Simulation summary

ZnxCd1−xSe (x = 0.5625)/ZnxCd1−xSe (x = 0.4375) interface (substrate: Zn0.625Cd0.375Se(001)); HSE06 + SOC; ΔEc (Zn0.4375Cd0.5625Se relative to Zn0.5625Cd0.4375Se): -0.115 eV; ΔEv (Zn0.5625Cd0.4375Se relative to Zn0.4375Cd0.5625Se): -0.0118 eV; calculated energy gap of Zn0.5625Cd0.4375Se: 1.80 eV; calculated energy gap of Zn0.4375Cd0.5625Se: 1.67 eV
NbWIr6 in P-6m2, No. 187, 1 + 1 superlattice; r2SCAN meta-GGA; calculated bandgap: 0.00 eV
ZnCN2 in I-42d, No. 122; r2SCAN meta-GGA; stiffness coefficient c11: 80.8 GPa; stiffness coefficient c12: 51.6 GPa; stiffness coefficient c13: 98.2 GPa; stiffness coefficient c33: 253 GPa; stiffness coefficient c44: 23.7 GPa; stiffness coefficient c66: 26.7 GPa
Sr2ZrOsO6 in C2/m, No. 12; r2SCAN meta-GGA; local magnetic moment on Os: 0.99 μB